First-principles data

NaAgCdS2 (P3m1) by r2SCAN shifted to the HSE06 gap -> refractive index for 589 nm light polarised normal to the c axis 2.46, RI at 589 nm (along c) 2.49